Computed values

We ran r2SCAN+rVV10 on amorphous Ga0.78Si0.22O1.61 (remark: a learned potential made the glass) and found that its mass per unit volume is 4.347 g/cc, its E is 88.905 GPa, its average coordination number of the cations is 4.398, its mean nearest-neighbour bond distance is 1.835 Å and its per-atom formation energy is -2.205 eV/atom.
When Bi4Ir6O19 [I23] is calculated with DFT-r2SCAN, the crystal density is 10.5 g/cc.
We ran r2SCAN+rVV10 on rhombohedral SrIr [R-3m] and found that its crystal density is 7.07 g/cc, its ΔE vs. competing phases is 42 meV per atom, its atomization energy per atom is 5.03 eV/atom and its density of states at the Fermi level is 0.73 per eV per atom.
We ran DFT-r2SCAN on GaSi5 [P-3m1] and found that its crystal density is 2.81 g/cc, its ΔE vs. competing phases is 40 meV per atom, its atomization energy per atom is 4.32 eV/atom and its density of states at the Fermi level is 0.11 per eV per atom.
When U2SbTe [P4/mmm] is calculated with DFT-r2SCAN, the crystal density is 9.35 g/cc, the ΔE vs. competing phases is 9 meV per atom, the atomization energy per atom is 4.79 eV/atom and the density of states at the Fermi level is 0.62 per eV per atom.
When Y4Ge2N [I4/mmm] is calculated with DFT-r2SCAN, the crystal density is 5.35 g/cc, the ΔE vs. competing phases is 100 meV per atom, the atomization energy per atom is 5.30 eV/atom and the density of states at the Fermi level is 0.70 per eV per atom.
When a configurationally random alloy of CaCrAlO4 [Pnma] is calculated with r2SCAN+U, the crystal density is 4.42 g/cc and the excess volume relative to Vegard's law is 0.1 %.
We ran DFT-r2SCAN on CuTaO3 [Pnma] and found that its crystal density is 8.66 g/cc, its ΔE vs. competing phases is 98 meV per atom and its atomization energy per atom is 6.26 eV/atom.
We ran DFT-r2SCAN on Zn3In2N4 [C2221] and found that its crystal density is 6.60 g/cc, its ΔE vs. competing phases is 92 meV per atom, its atomization energy per atom is 3.12 eV/atom and its density of states at the Fermi level is 0.00 per eV per atom.
We ran DFT-r2SCAN on pyrochlore Y2Pt2O7 and found that its crystal density is 8.55 g/cc, its ΔE vs. competing phases is -120 meV per atom and its atomization energy per atom is 5.84 eV/atom.
We ran DFT-r2SCAN on CoNi [Pmma] and found that its crystal density is 9.19 g/cc.
We ran DFT-r2SCAN on triclinic ordered Mg0.2Zn0.8Te0.4Se0.6 [P1] and found that its crystal density is 5.016 g/cc, its mean nearest-neighbor separation is 2.512 Å, its a is 5.912 Å, its b-axis length is 7.216 Å, its cell parameter along the c axis is 7.232 Å and its mean Se–neighbor distance (4 nearest neighbors) is 2.494 Å.